With r2SCAN+rVV10, we obtain for NiPd3Te8 [C2/m, monoclinic] a conventional cell volume (Z = 2) of 576.2 Å³. Calculations on K2VO3F [Pnma, orthorhombic] with PBE+U yield a conventional cell volume of 535.1 Å³ and a number of formula units Z of 4. Calculations on Sr3Rh8B6 [Fmmm, orthorhombic] with r2SCAN meta-GGA yield a conventional cell volume of 950.0 Å³, a number of formula units Z of 4 and a volume per atom of 13.97 Å³. Calculations on layered cesium antimony iodide with SCAN yield a conventional cell volume of 651.8 Å³ and a number of formula units Z of 1. With r2SCAN meta-GGA, we obtain for FrICl2 [R-3m, rhombohedral] a conventional cell volume (hexagonal axes) of 450.9 Å³ and a number of formula units Z of 3. With r2SCAN meta-GGA, we obtain for Cu4HfO4 [P4/mmm] a conventional cell volume of 107.6 Å³ and a number of atoms in the cell of 9. With HSE06 hybrid DFT, we obtain for TiGa7 [Fm-3m, cubic] a conventional cell volume of 538.4 Å³ and a number of atoms in the cell of 32. With DFT (PBE), we obtain for hcp platinum a conventional cell volume (2 atoms) of 31.46 Å³. With MACE-MPA-0 (machine-learned potential), we obtain for Mn3Pb [P4mm, tetragonal] (remark: doubtful) a conventional cell volume of 64.77 Å³ and a number of atoms in the cell of 4. Calculations on Mn2Zn [P6/mmm, hexagonal] with DFT (PBE) yield a conventional cell volume of 38.79 Å³ and a number of atoms in the cell of 3. Calculations on CuPt-ordered Ga2PAs [R3m] with GFN1-xTB (tight binding) yield a conventional cell volume (hexagonal axes, 12 atoms) of 277.9 Å³ and a volume per atom of 23.16 Å³. Calculations on Li2Rh [Fm-3m] with r2SCAN meta-GGA yield a conventional cell volume of 189.1 Å³ and a number of atoms in the cell of 12.